According to r²SCAN, SnRuSc2 (space group No. 123) has a formation energy relative to the convex hull of 34 meV/atom, a cohesive energy of the solid of 5.05 eV per atom, an electronic density of states at the Fermi level N(EF) of 0.28 per eV per atom, a band-structure Sommerfeld coefficient γ_band of 2.68 mJ/(mol K²), a ρ_calc of 6.52 g/cm³ and a ΔEf with SOC of -0.645 eV per atom.
According to r2SCAN+rVV10, InHg2AgS4 (space group No. 121) has a vibrational entropy S_vib at T = 50 K of 83.2 J/(mol K), a vibrational entropy S_vib at T = 100 K of 154.4 J/(mol K), a vibrational entropy S_vib at T = 200 K of 259.2 J/(mol K), a vibrational entropy S_vib at T = 298 K of 331.2 J/(mol K), a vibrational entropy S_vib at T = 600 K of 465.6 J/(mol K) and a vibrational entropy S_vib at T = 1000 K of 566.4 J/(mol K).
According to PBEsol+DMFT, Al2Fe (space group No. 69) has a Sommerfeld constant of 16.959 mJ/(mol K²).
According to r²SCAN, ScTi2W (space group P4/mmm) has a formation energy relative to the convex hull of 114 meV/atom, a cohesive energy of the solid of 5.25 eV per atom, an electronic density of states at the Fermi level N(EF) of 0.89 per eV per atom, a band-structure Sommerfeld coefficient γ_band of 8.36 mJ/(mol K²), a ρ_calc of 7.26 g/cm³ and a ΔEf with SOC of 0.097 eV per atom.
According to r²SCAN, KAsO3 (space group No. 19) has a vibrational entropy S_vib at T = 50 K of 18.5 J/(mol K), a vibrational entropy S_vib at T = 100 K of 47.5 J/(mol K), a vibrational entropy S_vib at T = 200 K of 95.0 J/(mol K), a vibrational entropy S_vib at T = 298 K of 130.5 J/(mol K), a vibrational entropy S_vib at T = 600 K of 204.5 J/(mol K) and a vibrational entropy S_vib at T = 1000 K of 264.5 J/(mol K).
At the r2SCAN+U level, MoHfCa2O6 (space group No. 14) shows a vibrational entropy S_vib at T = 50 K of 10 J/(mol K), a vibrational entropy S_vib at T = 100 K of 46 J/(mol K), a vibrational entropy S_vib at T = 200 K of 130 J/(mol K), a vibrational entropy S_vib at T = 298 K of 202 J/(mol K), a vibrational entropy S_vib at T = 600 K of 355 J/(mol K) and a vibrational entropy S_vib at T = 1000 K of 477 J/(mol K).
According to PBEsol+DMFT, AlPt2Pd2 (space group No. 139) (+1% [100] uniaxial strain) has a Sommerfeld constant of 11.825 mJ/(mol K²).
According to r²SCAN, IrZnSbO6 (space group No. 102) has a vibrational entropy S_vib at T = 50 K of 7.2 J/(mol K), a vibrational entropy S_vib at T = 100 K of 35.1 J/(mol K), a vibrational entropy S_vib at T = 200 K of 99.9 J/(mol K), a vibrational entropy S_vib at T = 298 K of 159.3 J/(mol K), a vibrational entropy S_vib at T = 600 K of 290.7 J/(mol K) and a vibrational entropy S_vib at T = 1000 K of 399.6 J/(mol K).